At the r2SCAN level, La2CoRhGe4 [Amm2] shows a calculated E$_{gap}$ of 0.00 eV.